crystal & space group & case & method & remark & result \\
\hline
Lu4Zr3O12 & P-1 & at 300 K & DFT (r2SCAN) & - & median phonon mean free path for heat conduction 55 nm; median group velocity of heat-carrying phonons 3.0 km/s; thermal-conductivity-weighted median phonon lifetime 15 ps \\
Ba$_4$Cu$_3$SnO$_9$ & Pm$\bar{3}$n, No. 223 & absolute temperature 600 K & DFT (r2SCAN) & - & size of cubic forces relative to harmonic forces in per cent for classical thermal motion 26; 4ph percentage of the scattering rate of heat-carrying modes 9; percentage of lattice thermal conductivity from wave-like tunnelling 28 \\
Fd-3m YNi2(110) on I41/amd CaCrO4(101) & - & - & r2SCAN+rVV10 with HSE06 band edges & this method failed a lab check: a barrier's change between two metals on one substrate & n-type Schottky barrier height 0.09 eV; p-type Schottky barrier height 3.47 eV \\
CaPd$_{14}$Bi & P4/mmm, No. 123 & - & DFT (r2SCAN) & - & magnitude of C$_Q$(Bi) 9.59 MHz; highest NQR transition frequency for Bi 1.60 MHz \\
Zr$_2$TiAl$_3$ & P6$_3$/mmc, No. 194 & neutral antisite Al on the Zr sublattice, vs. pure elements, 36 atoms/cell & DFT (r2SCAN) & - & E$_{form}$ 1.00 eV \\
YZrCu$_2$In$_2$ & P$\bar{6}$m2, No. 187 & - & hybrid DFT (HSE06) & without LO-TO splitting & highest Γ-point phonon frequency 196 cm-1 \\
ordered MgSe$_{0.8}$S$_{0.2}$ & Immm, No. 71 & - & DFT (r2SCAN) & - & effective mass of electrons along the crystallographic b axis 0.32 m_0; electron effective mass along the a axis 0.32 m_0; electron effective mass along the c axis 0.32 m_0 \\
Zr2PdGe2 & C2/m & - & DFT (r2SCAN) & - & bare plasma frequency ω$_{pl}$ 2.75 eV; v$_F$,rms 3.25 ×10⁵ m/s; λ × ρ$_0$ 23.3 ×10⁻¹⁶ Ω m²; smallest intraband plasma frequency 2.46 eV; Drude plasma energy (maximum over directions) 3.00 eV; product of resistivity and electron mean free path along the most favourable axis 21.6 ×10⁻¹⁶ Ω m² \\
ordered Mg$_{0.5}$Hg$_{0.5}$Se & P2$_1$/m, No. 11 & - & r2SCAN+rVV10 & - & heat of formation -0.81 eV/atom \\
SrTiO$_3$(100) [Pm$\bar{3}$m]/RbF(100) [Fm$\bar{3}$m] & - & - & r2SCAN+rVV10 & - & ideal work of separation 1.70 J m⁻²; shortest nearest-neighbor distance across the interface 2.08 angstrom; interface dipole barrier 2.49 eV \\
magnesium tin nitride & R$\bar{3}$m, No. 166 & - & r2SCAN+D3(BJ) & - & electron effective mass m* 0.20 m_0 \\
Sr$_2$Bi$_2$O$_5$ & Ima2, No. 46 & - & DFT (r2SCAN) & - & average Bader volume of Sr 17.8 Å^3; average Bader volume of Bi 20.9 Å^3; average Bader volume of O 16.7 Å^3 \\